Calculated properties

- EuScO3 (R3c): r2SCAN density 6.22 g/cm³, energy above competing phases 33 meV/atom, cohesive energy 6.41 eV/atom
- U2PtC2 (I4/mmm): r2SCAN density 14.55 g/cm³, energy above competing phases 0 meV/atom, cohesive energy 6.86 eV/atom, states at Fermi level 0.63 per eV per atom
- NiSnF6 (R-3): PBE density 4.31 g/cm³, energy above competing phases -64 meV/atom, cohesive energy 4.04 eV/atom
- Eu2InC (P4/mmm): r2SCAN density 6.64 g/cm³, cohesive energy 3.98 eV/atom, states at Fermi level 0.73 per eV per atom
- NaFe5WO11 (P6_3mc): r2SCAN+U density 5.42 g/cm³, energy above competing phases 63 meV/atom
- CsCr5Te4Se4 (C2/m): r2SCAN density 5.65 g/cm³, energy above competing phases 27 meV/atom, cohesive energy 3.42 eV/atom, states at Fermi level 0.17 per eV per atom
- AlPS4 (aluminum thiophosphate) (P222): r2SCAN+rVV10 density 2.04 g/cm³, energy above competing phases 23 meV/atom, cohesive energy 3.93 eV/atom
- LuVGe (I4/mmm): PBE density 8.85 g/cm³, energy above competing phases 69 meV/atom, cohesive energy 4.94 eV/atom, states at Fermi level 0.94 per eV per atom
- Bi3SIBr2 (C2/m): r2SCAN+rVV10 density 6.54 g/cm³, cohesive energy 2.66 eV/atom
- EuPdH2 (P4/mmm): r2SCAN density 8.28 g/cm³, energy above competing phases 28 meV/atom, cohesive energy 3.35 eV/atom, states at Fermi level 0.38 per eV per atom
- CsRbMo2F6 (F-43m): r2SCAN+U density 4.52 g/cm³, energy above competing phases 265 meV/atom
- Hf2ZnN (P6_3/mmc): r2SCAN density 11.67 g/cm³, energy above competing phases 96 meV/atom, cohesive energy 5.79 eV/atom, states at Fermi level 0.37 per eV per atom
- Pb7PtI16 (C2/m), no spin: rev-vdW-DF2 density 6.13 g/cm³
- PdAuBi2 (P-3m1): r2SCAN density 12.34 g/cm³, energy above competing phases -19 meV/atom, states at Fermi level 0.40 per eV per atom
- Mg6PtO8 (Cmmm): r2SCAN density 5.13 g/cm³, energy above competing phases 45 meV/atom, cohesive energy 5.06 eV/atom
- RaPtF6 (R-3): r2SCAN density 7.39 g/cm³, energy above competing phases -229 meV/atom, cohesive energy 4.21 eV/atom
- TiFeB (P-62m): r2SCAN density 6.30 g/cm³, energy above competing phases 74 meV/atom, cohesive energy 5.77 eV/atom, states at Fermi level 0.29 per eV per atom
- MgNiS4 (P2_1/c): r2SCAN density 3.41 g/cm³, energy above competing phases 26 meV/atom, cohesive energy 3.78 eV/atom
- HfZrCl8 (Pma2): PBE density 2.22 g/cm³, energy above competing phases 30 meV/atom, cohesive energy 4.24 eV/atom
- KCu4AsS4 (P2_1): r2SCAN density 4.26 g/cm³, energy above competing phases 21 meV/atom, cohesive energy 3.58 eV/atom
- OsNb4N3H2 (P-6m2), no spin: r2SCAN density 9.75 g/cm³, cohesive energy 6.00 eV/atom, states at Fermi level 0.37 per eV per atom
- Li15Sn2Si (P6/mmm): r2SCAN density 2.02 g/cm³, energy above competing phases 41 meV/atom, cohesive energy 2.19 eV/atom, states at Fermi level 0.12 per eV per atom
- ZrPO3N (Ima2): r2SCAN+D4 density 4.72 g/cm³, energy above competing phases -22 meV/atom
- LiZrRuSn (F-43m): r2SCAN density 7.84 g/cm³, energy above competing phases 70 meV/atom, cohesive energy 4.73 eV/atom, states at Fermi level 1.21 per eV per atom